ZrMo6P4 (space group P-6m2) was studied in SevenNet-0 (machine-learned potential), where its K$_0$ equals 223 GPa.
Within r2SCAN, Y2Co3Ga (space group P63/mmc) is found to have a K$_0$ of 101 GPa.
Os2 Ru1 (space group Cmcm) was studied in r2SCAN, where its K$_0$ equals 401 GPa.
MgHfN2 (space group P3m1) was studied in r2SCAN, where its K$_0$ equals 183 GPa.
Within MACE-MPA-0 (machine-learned potential), Al1 In2 N5 Sc2 (space group R$\bar{3}$m) is found to have a K$_0$ of 198 GPa.
Within r2SCAN, C2 Hf3 N1 (space group Immm) is found to have a K$_0$ of 259 GPa.
Hf1 Ni1 P1 Zr1 (space group P2$_1$/m) was studied in r2SCAN, where its K$_0$ equals 169 GPa.
I1 Nb1 Se1 (space group R3m) was studied in r²SCAN+rVV10, where its K$_0$ equals 46 GPa.
Ag1 Au5 Zn1 (space group P4/mmm) was studied in r2SCAN, where its K$_0$ equals 124 GPa.
Within r²SCAN+rVV10, GeOsSe (space group Pca21) is found to have a K$_0$ of 152 GPa.
Cu3 Er2 Rb1 S5 (space group Cmcm) was studied in r2SCAN, where its K$_0$ equals 62 GPa.
Within PET-OMat-S (machine-learned potential), N1 P1 Ru1 (space group Cm) is found to have a K$_0$ of 229 GPa.
Ga4 Ni3 Rh1 (space group R3) was studied in r2SCAN, where its K$_0$ equals 169 GPa.
Bi1 Mn1 Ni1 O6 Tl1 (space group Pc) was studied in r2SCAN, where its K$_0$ equals 181 GPa.
Within r2SCAN, B2 O6 Sr1 Te1 (space group R$\bar{3}$) is found to have a K$_0$ of 106 GPa.
Hf1 Ti7 (space group P6$_3$/mmc) was studied in r2SCAN, where its K$_0$ equals 98 GPa.
Ir3 Ru7 (space group P$\bar{6}$m2) was studied in PET-OMat-S (machine-learned potential), where its K$_0$ equals 313 GPa.
Within SevenNet-0+D3(BJ) (machine-learned potential), La1 Lu2 O7 Ta1 (space group Cmcm) is found to have a K$_0$ of 163 GPa.
Within r2SCAN, CdZn4Se4S (space group I-4) is found to have a K$_0$ of 64 GPa.
barite-type BaMnO$_4$ was studied in r²SCAN+rVV10, where its K$_0$ equals 62 GPa.
Cd1 Hf1 N2 (space group P3m1) was studied in r2SCAN, where its K$_0$ equals 181 GPa.
Within PBEsol, Bi1 Lu2 O8 P1 (space group C2) is found to have a K$_0$ of 156 GPa.
Cu11 Sb3 (space group Amm2) was studied in r2SCAN, where its K$_0$ equals 119 GPa.
Within r2SCAN, Mn1 Zn3 (space group Pnma) is found to have a K$_0$ of 90 GPa.
Within r²SCAN+U+rVV10, Cu2 O12 Ti5 (space group P2$_1$/c) is found to have a K$_0$ of 209 GPa.
Ti4CoRh3 (space group P4/mmm) was studied in r2SCAN, where its K$_0$ equals 194 GPa.
La1 Mg1 Rh1 Sn2 (space group P4/nmm) was studied in r2SCAN, where its K$_0$ equals 77 GPa.
Within r2SCAN, Ru5 Sc1 Zr4 (space group P4/mmm) is found to have a K$_0$ of 182 GPa.
Sc8GeP3Se4 (space group R-3m) was studied in r2SCAN, where its K$_0$ equals 91 GPa.
Within r²SCAN+rVV10, yellow-phase RbSnI$_3$ is found to have a K$_0$ of 17 GPa.
Within SevenNet-l3i5 (machine-learned potential), LiPtSn (space group F-43m) is found to have a K$_0$ of 83 GPa.
Bi1 Sc4 Te3 (space group I4/mmm) was studied in r²SCAN+rVV10, where its K$_0$ equals 69 GPa.